DFT-r2SCAN predicts that WMoB [P4/mbm, No. 127] (remark: with spin-orbit coupling) has a ΔE vs. competing phases of 55 meV per atom.
DFT-r2SCAN predicts that W7Si3 [P4/nmm] has a ΔE vs. competing phases of 5 meV per atom and a total density of states (TDOS) at EF of 0.33 per eV per atom.
rev-vdW-DF2 gives pyrite-type PdSe2 a ΔE vs. competing phases of 35 meV per atom and a total density of states (TDOS) at EF of 0.58 per eV per atom.
DFT-r2SCAN gives Pt3Zn5Sn2 [P63/mmc, No. 194] a ΔE vs. competing phases of 27 meV per atom, an E_coh of 3.55 eV/atom and a total density of states (TDOS) at EF of 0.25 per eV per atom.
r2SCAN0 predicts that PtAl7F24 [C2/m, No. 12] has a ΔE vs. competing phases of 45 meV per atom.
DFT-r2SCAN gives ZnWN2 [P63mc, No. 186] a ΔE vs. competing phases of 12 meV per atom.
r2SCAN+U gives Mg3Ni3MnO8 [R-3m, No. 166] a ΔE vs. competing phases of 8 meV per atom.
DFT-r2SCAN gives Rh2Si3Bi [Pm, No. 6] a ΔE vs. competing phases of 81 meV per atom and an E_coh of 5.02 eV/atom.
DFT-r2SCAN gives HfTa8Pt8AuGa9 [P31m, No. 157] a ΔE vs. competing phases of 20 meV per atom.
DFT-r2SCAN gives MgCu2Ag [P3, No. 143] a ΔE vs. competing phases of 19 meV per atom.
DFT-r2SCAN predicts that HgTiO3 [P21/c, No. 14] has a ΔE vs. competing phases of 57 meV per atom.
r2SCAN+rVV10 gives AgMgBe2AlTe5 [P1, No. 1] a ΔE vs. competing phases of 33 meV per atom.
DFT-r2SCAN predicts that ordered Hf1.5Zr1.5Mo2N3S4Br3 [P3, No. 143] has a ΔE vs. competing phases of 5 meV per atom.
r2SCAN+rVV10 gives Sc2PoS2 [Immm, No. 71] (remark: with spin-orbit coupling) a ΔE vs. competing phases of 43 meV per atom.
DFT-r2SCAN gives Ti2CuHg [P4mm] a ΔE vs. competing phases of 13 meV per atom and a total density of states (TDOS) at EF of 0.47 per eV per atom.
r2SCANh predicts that Ti3SnPo4O16 [C2] (remark: with spin-orbit coupling) has a ΔE vs. competing phases of 50 meV per atom.